PET-OMAD-S (machine-learned potential) gives PbZnCd2SSe3 (Pm) a VRH shear modulus G of 7.14 GPa, a Hill-averaged Young's modulus of 20.18 GPa, a maximum phonon frequency at Γ (simulation cell) of 264.3 cm⁻¹, a ν_VRH of 0.413, a longitudinal sound velocity v_l (polycrystalline) of 2.862 km s⁻¹ and a polycrystalline shear wave velocity of 1.102 km s⁻¹. mTASK predicts that Mn2NiO8 (P-3) (↑↑ spin arrangement) has a maximum local spin moment of 1.531 Bohr magnetons. r²SCAN gives Re on AlGaN2(000-1) an areal energy density of the interface of 2.05 J m-2. r²SCAN predicts that La2Cu2Si3 (Cmcm) has a 3p-projected electron count per Si site in the occupied bands of 3.0 and a centroid of the occupied Si 3p PDOS (E_F = 0) of -2.98 eV. r²SCAN gives Mn4NiAuN2 (P-6m2) a density of states at the Fermi energy of 0.34 per eV per atom. r²SCAN gives Ba3WO6 (C2/m) a B/G of 4.05, a longitudinal sound velocity of 4.44 km s⁻¹, a transverse speed of sound of 1.91 km s⁻¹, an average speed of sound of 2.16 km s⁻¹, a θ_D of 251 K and a minimum lattice thermal conductivity κ_min of 0.70 W/(m·K). rVV10 predicts that ZrTaSnTe6 (P1) has a length of lattice vector a of 3.946 angstrom, a unit-cell parameter b of 6.582 angstrom, a cell length c of 11.17 angstrom, a theoretical density of 6.727 g/cm³, an average nearest-neighbor distance of 2.872 angstrom and an average bond length from Zr to its 6 closest atoms of 2.930 angstrom. r2SCAN+rVV10 gives C6H3CsN2O6 (P-1) a 2p-projected electron count per N site in the occupied bands of 1.9, a barycentre of the filled part of the N 2p band referenced to the valence band edge E_v of -8.17 eV, a 1s-projected electron count per H site in the occupied bands of 0.6 and a barycentre of the filled part of the H 1s band referenced to the valence band edge E_v of -6.70 eV. r2SCAN with HSE06 band edges gives O_{i} in KScO2 (R-3m) (remark: further charges may be stable) a no. of unpaired e⁻ (charge +1) of 1, a no. of unpaired e⁻ (charge 0) of 0.00 and a no. of unpaired e⁻ (charge -2) of 0.00. r²SCAN predicts that ScIn(BO3)2 (R-3) has a theoretical density of 4.49 g/cm³, an energy relative to the most stable decomposition products of -3 meV per atom and an atomisation energy per atom of 6.37 eV/atom. r²SCAN gives Ti4ZnC2As (P-6m2) a C_abs/V of a small sphere in water (400–700 nm) of 15 μm²/μm³ and a C_abs/V of a small sphere in water (700–1350 nm) of 7.0 μm²/μm³. HSE predicts that interstitial C in amorphous AlN (remark: this method failed its lab check in oxides; a learned potential made the glass) has a std. dev. of the +2/+1 charge transition level (above VBM, over sites) of 0.39 eV, a std. dev. of the +1/0 charge transition level (above VBM, over sites) of 0.40 eV, a std. dev. of the 0/-1 charge transition level (above VBM, over sites) of 0.19 eV, a std. dev. of the -1/-2 charge transition level (above VBM, over sites) of 0.34 eV, a std. dev. of the +2/0 charge transition level (above VBM, over sites) of 0.20 eV and a std. dev. of the 0/-2 charge transition level (above VBM, over sites) of 0.23 eV. r²SCAN gives sillimanite (Al2SiO5) (Pnma) a length of lattice vector a of 7.680 angstrom, a unit-cell parameter b of 5.767 angstrom and a cell length c of 7.499 angstrom. In the lab, it shows a = 7.49 Å (sillimanite, approximate, on the paper's own axes). PET-OMat-S (machine-learned potential) predicts that PdNi3Si2 (P-6m2) has a ΔE_f of -0.41 eV/atom. r2SCAN+rVV10 gives the Ba3N(21-30) surface (P6_3/mcm) (terminated by a half-occupied layer of N over Ba) an isotropic part of the surface stress tensor (positive for tension) of -0.1 N/m. r²SCAN gives Li7NbN4 (P4_2/nmc) an in-plane (ab) electron effective mass of 0.85 m_0 and a m_e*[001] of 1.1 m_0. r²SCAN gives Mo2Co3Ir3 (Pm) (remark: metallic, and in good metals electrons carry most of the heat) a B/G of 1.95, a longitudinal sound velocity of 5.62 km s⁻¹, a transverse speed of sound of 3.10 km s⁻¹, an average speed of sound of 3.46 km s⁻¹, a θ_D of 436 K and a minimum lattice thermal conductivity κ_min of 1.2 W/(m·K). r2SCAN+rVV10 predicts that TmTl(111)/Rb2Te(111) has a closest atomic contact across the interface of 3.12 angstrom and a dipole-induced potential shift at the interface of 2.13 eV. r²SCAN predicts that Pd6AlBi (P4/mmm) has an elastic shear modulus of 53.7 GPa, a Young's modulus (Y) of 145 GPa, a Poisson's ratio of 0.35, a theoretical density of 11.5 g/cm³, a K of 160 GPa and an elastic anisotropy index Aᵁ of 0.33. r²SCAN predicts that Gd2Zn6Ge3 (P-62m) has a Gd-5d N(E_F) per eV per Gd atom of 0.31, a Gd-4f N(E_F) per eV per Gd atom of 0.035, a Zn-3d N(E_F) per eV per Zn atom of 0.004, a Ge-4s N(E_F) per eV per Ge atom of 0.014 and a Ge-4p N(E_F) per eV per Ge atom of 0.080. r2SCAN+rVV10 predicts that SiF4 (I-43m) has an electron band mass of 0.64 m_0. r2SCAN+rVV10 gives C5H8O5 (C2) an elastic shear modulus of 6.1 GPa, a Young's modulus (Y) of 16.3 GPa, a Poisson's ratio of 0.33, a theoretical density of 1.58 g/cm³, a K of 15.1 GPa and an elastic anisotropy index Aᵁ of 2.9. r2SCAN+rVV10 gives YIn3Te6 (P21/m) a 5p-projected electron count per Te site in the occupied bands of 4.4 and a barycentre of the filled part of the Te 5p band referenced to the valence band edge E_v of -2.39 eV. r2SCAN+rVV10 with HSE06 band edges predicts that InTe(110) on top of rhombohedral LaAlO3(10-14) (remark: this method failed a lab check: a barrier's change between two metals on one substrate) has an electron injection barrier of 1.94 eV and a hole injection barrier of 3.30 eV.